r2SCAN meta-GGA gives AgSbO₃ [C2/m, No. 12] a volume of the conventional unit cell of 282.8 Å³, a number of atoms in the cell of 20 and a volume per atom of 14.14 Å³.